Computed values

tetragonal Al<sub>4</sub>Cu<sub>2</sub>Fe<sub>3</sub>Mg [No. 123] (double counting: fixed, bands: pbesol, kelvin: 600) was studied in PBEsol+DMFT at 600 K with a fixed double counting, paramagnetic, where its band gap of the paramagnetic state from DMFT equals 0.0 eV, its m*/m<sub>DFT</sub> from DMFT equals 1.74, its DMFT Sommerfeld coefficient C<sub>el</sub>/T per formula unit equals 38.3 mJ/(mol K²), its largest long-lived local moment along one axis in paramagnetic DMFT equals 0.82 μB and its maximum DMFT instantaneous local moment √⟨m_z²⟩ equals 1.82 μB. Within r²SCAN+DMFT at 600 K with a fixed double counting, paramagnetic, monoclinic FePdSb<sub>4</sub> [No. 10] (double counting: fixed, bands: r2scan, kelvin: 600) is found to have a band gap of the paramagnetic state from DMFT of 0.0 eV, a largest long-lived local moment along one axis in paramagnetic DMFT of 0.63 μB and a maximum DMFT instantaneous local moment √⟨m_z²⟩ of 1.72 μB. Within r²SCAN+DMFT at 600 K with a fixed double counting, paramagnetic, orthorhombic CMnMo [No. 43] (double counting: fixed, bands: r2scan, kelvin: 600) is found to have a band gap of the paramagnetic state from DMFT of 0.0 eV, a largest long-lived local moment along one axis in paramagnetic DMFT of 1.80 μB and a maximum DMFT instantaneous local moment √⟨m_z²⟩ of 2.62 μB. tetragonal Al<sub>3</sub>MnTi<sub>4</sub> [No. 123] (double counting: fixed, bands: pbesol, kelvin: 600) was studied in PBEsol+DMFT at 600 K with a fixed double counting, paramagnetic, where its band gap of the paramagnetic state from DMFT equals 0.0 eV, its long-lived local magnetic moment (DMFT) equals 2.56 μB and its DMFT local moment μ<sub>loc</sub> (instantaneous) equals 3.03 μB. Within r²SCAN+DMFT at 600 K with J = 0.48 eV and a fixed double counting, paramagnetic, monoclinic C<sub>3</sub>Cr<sub>2</sub>Tb<sub>2</sub> [No. 12] (j: 0.48, double counting: fixed, bands: r2scan, kelvin: 600) (remark: 4f levels left out; 4f moments left out) is found to have a band gap of the paramagnetic state from DMFT of 0.0 eV, a m*/m<sub>DFT</sub> from DMFT of 1.16, a DMFT Sommerfeld coefficient C<sub>el</sub>/T per formula unit of 11.5 mJ/(mol K²), a largest long-lived local moment along one axis in paramagnetic DMFT of 0.17 μB and a maximum DMFT instantaneous local moment √⟨m_z²⟩ of 1.771 μB. Nb2Fe3Ru [P63/mmc] (double counting: fixed, bands: pbesol, kelvin: 600) was studied in PBEsol+DMFT at 600 K with a fixed double counting, paramagnetic, where its band gap of the paramagnetic state from DMFT equals 0.0 eV, its m*/m<sub>DFT</sub> from DMFT equals 1.80, its DMFT Sommerfeld coefficient C<sub>el</sub>/T per formula unit equals 32.8 mJ/(mol K²), its largest long-lived local moment along one axis in paramagnetic DMFT equals 0.79 μB and its maximum DMFT instantaneous local moment √⟨m_z²⟩ equals 2.01 μB. trigonal Co<sub>2</sub>Ni [No. 164] (double counting: fixed, bands: pbesol, kelvin: 600) was studied in PBEsol+DMFT at 600 K with a fixed double counting, paramagnetic, where its band gap of the paramagnetic state from DMFT equals 0.0 eV, its m*/m<sub>DFT</sub> from DMFT equals 3.50, its DMFT Sommerfeld coefficient C<sub>el</sub>/T per formula unit equals 144.3 mJ/(mol K²), its largest long-lived local moment along one axis in paramagnetic DMFT equals 1.22 μB and its maximum DMFT instantaneous local moment √⟨m_z²⟩ equals 1.74 μB. Within PBEsol+DMFT at 600 K with a fixed double counting, paramagnetic, Mn3Co4Al [Im-3m] (double counting: fixed, bands: pbesol, kelvin: 600) is found to have a band gap of the paramagnetic state from DMFT of 0.0 eV, a largest long-lived local moment along one axis in paramagnetic DMFT of 3.21 μB and a maximum DMFT instantaneous local moment √⟨m_z²⟩ of 3.44 μB.